HfOS in P2_13 by DFT (r2SCAN) -> magnetic moment 0.00 μB/atom
Ce2Cl4F3K in Cmmm by r²SCAN+U -> magnetic moment 0.20 μB/atom
Ba3S7V2 in P6_3 by r²SCAN+rVV10 -> magnetic moment 0.17 μB/atom
B6CaCu6O18Sr2 in C2 by r²SCAN+U -> magnetic moment 0.00 μB/atom
Co6LaSn4 in P-6m2 by DFT (r2SCAN) -> magnetic moment 0.82 μB/atom
NiCu5 in P-3m1, (11-20) surface, 3.8 Å film by HSE12s -> magnetic moment 0.17 μB/atom
TiPdNiGa in F-43m, on the lattice of TiPdNiAl by r²SCAN+rVV10 -> magnetic moment 0.00 μB/atom
HfSnTi4 in P6/mmm by DFT (r2SCAN) -> magnetic moment 0.00 μB/atom
F4FeLi in Cmmm, ε_[100] = +1.6%, uniaxial by DFT (PBEsol) -> magnetic moment 0.00 μB/atom
MgZnFe2Ti2(PO4)6 in R3 by r²SCAN+U -> magnetic moment 0.00 μB/atom
EuKS4Si in P2_1 by PBE+D3 -> magnetic moment 0.86 μB/atom
AlInPd3Pt in Pmn2_1 by r²SCAN+rVV10 -> magnetic moment 0.00 μB/atom
AlN3Sc2 in Pnma by DFT (r2SCAN) -> magnetic moment 0.00 μB/atom
Br2CaEuH2 in P4mm by DFT (r2SCAN) -> magnetic moment 1.17 μB/atom
NaCl-type AsPu by DFT (PBEsol) -> magnetic moment 2.48 μB/atom [measured: saturation moment per atom = 0.335 μB]
LiO5Pd4 in P2/m by DFT (r2SCAN) -> magnetic moment 0.00 μB/atom